Simulation summary

According to r2SCAN, Zr3SiB5 [P-62m, #189] has a mass of Mg taken up in step 1 relative to initial sample mass of 6.8 %.